Calculated properties

rhombohedral Ba2Pt6AlSi (R-3m, #166) was studied in r2SCAN, where its ħω_p (intraband, unscreened) equals 3.17 eV, its lowest of the three principal unscreened plasma energies equals 1.59 eV, its lowest plasmon energy equals 19.77 eV, its solar absorptance of an opaque sample equals 46 %, its fraction of daylight transmitted by a 10-nm-thick film equals 26 % and its hyperbolic spectral bandwidth Δ(ħω) equals 0.00 eV.
Within r2SCAN, RuRh3 (P4/mmm) is found to have a ħω_p (intraband, unscreened) of 8.97 eV, a lowest of the three principal unscreened plasma energies of 8.51 eV, a lowest plasmon energy of 9.38 eV, a plasmonic FOM (−Re ε/Im ε) at 633 nm of 0.95, a solar absorptance of an opaque sample of 17 % and a fraction of daylight transmitted by a 10-nm-thick film of 9 %.
Within r2SCAN, tetragonal LaNiPtAl2 (P4/nmm, #129) is found to have a ħω_p (intraband, unscreened) of 4.19 eV, a lowest of the three principal unscreened plasma energies of 2.67 eV, a lowest plasmon energy of 13.89 eV, a plasmonic FOM (−Re ε/Im ε) at 633 nm of 0.46, a solar absorptance of an opaque sample of 38 % and a fraction of daylight transmitted by a 10-nm-thick film of 34 %.
Within r2SCAN, tetragonal Pt4Zn3In (I4/mmm, #139) is found to have a ħω_p (intraband, unscreened) of 7.13 eV, a lowest of the three principal unscreened plasma energies of 6.30 eV, a lowest plasmon energy of 14.21 eV, a plasmonic FOM (−Re ε/Im ε) at 633 nm of 0.39, a solar absorptance of an opaque sample of 36 % and a fraction of daylight transmitted by a 10-nm-thick film of 35 %.